DFT results

When C10H11N3O3 in Cc is calculated with r2SCAN+rVV10, the elastic stiffness constant C$_{46}$ is -1.7 GPa.
When 1L-WS$_{2}$ on a W(110) electrode is calculated with r2SCAN+rVV10, the rigid work of separation is 1.54 J/m2, the sheet-to-surface distance is 2.38 Å, the contact work function is 4.90 eV and the change in vacuum level upon adsorption of the 2D material is -0.375 eV.